DFT results

r2SCAN with HSE06 band edges predicts that the Al_Mg defect in barium magnesium oxide (BaMgO2) (space group Cmcm) has a donor level (+/0) above Ev of 4.66 eV and a donor level (+/0) below Ec of 0.03 eV.
r2SCAN predicts that yttrium rhodium platinum silicide (YRhPt2Si2) (space group P-3m1) has an Y 4d partial density of states at the Fermi level per eV per Y atom of 0.38, a Rh 4d partial density of states at the Fermi level per eV per Rh atom of 0.43, a Pt 5d partial density of states at the Fermi level per eV per Pt atom of 0.14 and a Si 3p partial density of states at the Fermi level per eV per Si atom of 0.26.
HSE06 gives BaSrCrNbO6 (space group F-43m) (spins ferromagnetic) a magnetic moment per atom of 0.30 μB per atom.
HSE06 gives the (001) surface of C10H4O4Pb (space group P-1) (ending in Pb (out of PbO) over O (out of HO), H (out of HO), O (out of PbO) and C, from the bulk band edges) a surface electron affinity of 2.14 eV.
r2SCAN predicts that intermetallic Ca3Au4In2 (space group C2/m) has an incompressibility of 59 GPa.
LDA predicts that indium aluminum phosphide (InAl5P6) (space group C222) (-1.5% biaxial strain in the (001) plane) has a conduction-band effective mass of 0.34 m_e.
HSE06 + SOC predicts that holes in the valence band of SiAsSe (space group Pnna) has a thermopower at 900 K for a doping level of 1e+18 cm⁻³ of 762 uV/K, a thermopower at 900 K for a doping level of 1e+19 cm⁻³ of 564 uV/K, a thermopower at 900 K for a doping level of 1e+20 cm⁻³ of 366 uV/K and a thermopower at 900 K for a doping level of 1e+21 cm⁻³ of 169 uV/K.
r2SCAN+rVV10 gives KTbS2(0001) [R-3m] on barium stannate (100) [Pm-3m], fit 3 an ideal work of separation of 0.712 J m-2, a shortest interfacial contact distance of 2.70 angstrom and an interface dipole of -2.43 eV.